Computed values

1. WMo [Fd-3m, cubic]: HSE06 hybrid DFT unit cell volume 250.1 Å³, number of formula units Z 8
2. Hf4NbCrN6 [Amm2, orthorhombic]: HSE06 hybrid DFT unit cell volume 269.6 Å³, number of atoms in the cell 24